Calculated properties

With WC, we obtain for TiAgIn (C2/m) (remark: another spin order may be lower) a magnetic moment per formula unit of 0.58 μB.
With r²SCAN, we obtain for Be15InSn16P32 (P-4) a total spin moment of 0.00 μB/formula unit.
With rev-vdW-DF2, we obtain for GeAs4Se7 (P-3m1) a net moment per formula unit of 0.00 μB.
Calculations on Na$_3$C$_2$O$_6$ (Pnnm) with r²SCAN yield a total spin moment of 1.00 μB per formula unit.
With r²SCAN, we obtain for CsZr$_3$Se$_6$ (cesium zirconium selenide) (Cm) a magnetic moment of 0.00 μB per formula unit.
With r²SCAN, we obtain for AcScIrO6 (P312) a net magnetic moment of 0.00 μB/formula unit.
Calculations on intermetallic Fe$_2$Pt$_2$Pd$_3$ (I4/mmm) with r²SCAN (remark: another spin order may be lower) yield a net magnetic moment per formula unit of 7.80 μB.
Calculations on intermetallic ScCo$_2$Zn (Fm$\bar{3}$m) with r²SCAN yield a magnetic moment of 0.00 μB per formula unit.
With r2SCAN+rVV10, we obtain for RuSbAs (Pmn21) a total spin moment per formula unit of 0.00 μB.
With r2SCAN+rVV10, we obtain for HoInS$_2$ (holmium indium sulfide) (R$\bar{3}$m) (remark: 4f moments left out) a magnetic moment of 0.00 μB per formula unit.
Calculations on intermetallic Mn$_2$CoPd$_9$ (P4/mmm) with PBEsol yield a magnetic moment per formula unit of 12.20 μB.
Calculations on Fe2Pd2Al (R-3m) with HISS (remark: another spin order may be lower) yield a magnetic moment of 6.65 μB/formula unit.
Calculations on SrMn2P2 (P-3m1) with PBEsol (remark: other calculations of this phase find no net moment) yield a total magnetic moment of 3.47 μB per formula unit.
Calculations on Y$_3$TiO$_6$ (yttrium titanium oxide) (R3) with PBE (remark: another spin order may be lower) yield a total magnetic moment per formula unit of 1.0 μB.
With r2SCAN+rVV10, we obtain for tetragonal CdP$_2$ a magnetic moment per formula unit of 0.00 μB.
With rev-vdW-DF2, we obtain for BiSb$_7$P$_8$O$_{32}$ (Cm) a total magnetic moment of 0.00 μB/formula unit.
Calculations on CaCuMg$_6$O$_8$ (calcium copper magnesium oxide) (P4/mmm) with r²SCAN yield a total spin moment of 1.00 μB/formula unit.
With PBE+D3, we obtain for La$_3$Si$_2$ (lanthanum silicide) (P4/mbm) a net magnetic moment of 0.00 μB per formula unit.
Calculations on KBa$_2$CoO$_4$ (potassium barium cobalt oxide) (I4/mmm) with r2SCAN+U yield a magnetic moment per formula unit of 0.00 μB.
With r²SCAN, we obtain for ThAsS (P4/nmm) a net magnetic moment of 0.00 μB/formula unit.
Calculations on CsFeHgAs (cesium iron mercury arsenide) (P4/nmm) with r²SCAN yield a net magnetic moment of 0.00 μB/formula unit.
With LDA+U, we obtain for CuC$_4$N$_6$ (P4$_2$/mnm) (remark: another spin order may be lower) a total magnetic moment of 1.00 μB/formula unit.
With PBEsol, we obtain for NaCuVO4 (Cmcm) (remark: doubtful; another spin order may be lower) a magnetic moment of 1.00 μB/formula unit.
Calculations on intermetallic RuCoNi$_2$ (R$\bar{3}$m) with HSE06 (remark: another spin order may be lower) yield a net magnetic moment of 5.05 μB/formula unit.